First-principles data

formula & symmetry & functional & result \\
\hline
tetragonal Ir$_3$ZnIn$_2$ & #123 & DFT-r2SCAN & Fermi-level DOS including spin-orbit effects 0.21 per eV per atom \\
Ca4Pd2Ag5 & P2/m & DFT-r2SCAN & reflectance at 450 nm 50 %; reflectance at 550 nm 62 %; reflectance at 633 nm 63 %; reflectance at 650 nm 62 % \\
monoclinic Li$_6$Zr$_2$O$_7$ & #15 & DFT-r2SCAN & effective mass of electrons 1.00 m0 \\
CaAgAu2 & Cmcm & DFT-r2SCAN & Drude plasma frequency 5.63 eV; Fermi-surface rms average of v$_F$ 8.93 ×10⁵ m/s; resistivity–mean free path product (ρλ) 14.6 ×10⁻¹⁶ Ω m²; smallest intraband plasma frequency 5.38 eV; maximum plasma energy ħω_p 5.97 eV; resistivity–mean free path product along the best axis 13.1 ×10⁻¹⁶ Ω m² \\